First-principles data

Calculations on chalcopyrite InGaP2 (space group I-42d) (carriers: holes) with PBEsol, with HSE06's band energies yield a hole mobility μh along the most favorable axis, calculated with full matrix elements of 240 cm² V⁻¹ s⁻¹, a μp in the basal plane of a uniaxial (tetragonal, trigonal or hexagonal) crystal of 220 cm² V⁻¹ s⁻¹, a c-axis hole mobility (tetragonal, trigonal or hexagonal crystal) of 240 cm² V⁻¹ s⁻¹, a μ(m*_DOS/m0)^(3/2) for holes of 160 cm² V⁻¹ s⁻¹, a hole momentum relaxation time of 70 fs and a magnitude of the Seebeck coefficient at a hole concentration of 10¹⁸ cm⁻³ in that model of 430 uV/K.